| compound | symmetry | case | method | remark | result |
|---|---|---|---|---|---|
| Co<sub>4</sub>AgRu<sub>5</sub> | P4/mmm, tetragonal | +1% uniaxial strain along [100] | r²SCAN | - | density of states within about 0.2 eV of the Fermi level 1.201 states/eV per atom; spin polarisation near the Fermi level -4.35 %; largest spin moment on one atom 1.477 μB |
| ScSbSe | P4/nmm, tetragonal | +3% uniaxial strain along [001] | HSE | - | density of states within about 0.2 eV of the Fermi level 0.347 states/eV per atom; energy relative to the unstrained cell 6.074 meV/atom; uniaxial stress, positive in tension 2.722 GPa |
| Ag7Al | Fmmm | +3% shear strain between [010] and [100] | SG4 | - | density of states within about 0.2 eV of the Fermi level 0.288 states/eV per atom |
| Ni<sub>2</sub>CuSn | I4/mmm, tetragonal | +1% biaxial strain in the (001) plane | HSE | doubtful: it relaxed to a cell whose proportions differ from the given one's by over 8% | density of states within about 0.2 eV of the Fermi level 0.391 states/eV per atom; mean Fermi velocity 8.488 10⁵ m/s; energy relative to the unstrained cell 0.269 meV/atom; mean in-plane stress, positive in tension 0.316 GPa |